When C6H18Mn2O16 in #2 is calculated with r2SCAN+U+rVV10, the mean combined spin moment of each Mn atom and the polarization it induces is 5 μ_B.